When Sr5AsP7 [Cm] is calculated with r²SCAN, the mean separation ⟨d⟩ between strontium and its 6 closest neighbors is 3.132 Å.